DFT results

formula; space group; theory; result
Co3TiS5; P-3m1; r2SCAN+rVV10; E_form -0.8 eV/atom
YCo4Al; P-6m2; DFT-r2SCAN; "plasma frequency 4.24 eV; rms Fermi velocity ⟨v_F²⟩^(1/2) 4.10 ×10⁵ m/s; ρ·λ 13.3 ×10⁻¹⁶ Ω m²; plasma frequency along the direction where it is lowest 3.80 eV; maximum plasma energy ħω_p 4.99 eV; resistivity scaling figure of merit ρλ for the best axis 12.6 ×10⁻¹⁶ Ω m²"